Simulation summary

Calculations on LaN in Fm-3m (temperature: 300) with Boltzmann equation in PET-MAD, on a structure that the potential relaxed and DFT didn't yield a MLIP-BTE fraction of phonon thermal conductivity arising from intermode tunneling at 300 K of 2.00 %, a τ_4ph⁻¹/τ_tot⁻¹ for heat-carrying phonons at T = 300 K (machine-learned potential, Boltzmann equation) of 13.0 %, a MLIP-BTE mean free path Λ50 at 50% thermal conductivity accumulation at 300 K of 13.8 nm, a lattice thermal conductivity κa at 300 K (Boltzmann transport, ML potential) of 8.11 W m-1 K-1, a MLIP-BTE κl ∥ b at 300 K of 8.11 W m-1 K-1 and a MLIP-based BTE lattice thermal conductivity along c at 300 K of 8.11 W m-1 K-1.